Computed values

| crystal | space group | method | result |
|---|---|---|---|
| rhombohedral Ti₂NbB₆ | R3̄m | r²SCAN | electrical resistivity due to phonon scattering at room temperature in the direction of highest conductivity, calculated with r²SCAN 5.60 uOhm cm |
| cubic Na₃BaTa₄O₁₂ | Im3̄ | r²SCAN | electrical resistivity due to phonon scattering at room temperature in the direction of highest conductivity, calculated with r²SCAN 29.53 uOhm cm; r2SCAN electrical resistivity anisotropy ratio (max/min) 1.00; r2SCAN electron-phonon resistivity at 77 K in the Ziman approximation 2.10 uOhm cm; phonon-limited (1/ρ)(dρ/dT) at room temperature from r2SCAN 0.473 % per K; Drude mean free time of electrons at room temperature from the r2SCAN functional 20.6 fs; r2SCAN plasma frequency 2.84 eV |
| YSc2P2S | Immm | r²SCAN | electrical resistivity due to phonon scattering at room temperature in the direction of highest conductivity, calculated with r²SCAN 14.17 uOhm cm; r2SCAN electrical resistivity anisotropy ratio (max/min) 1.12; r2SCAN electron-phonon resistivity at 77 K in the Ziman approximation 1.38 uOhm cm; phonon-limited (1/ρ)(dρ/dT) at room temperature from r2SCAN 0.399 % per K; Drude mean free time of electrons at room temperature from the r2SCAN functional 17.4 fs; r2SCAN plasma frequency 4.32 eV |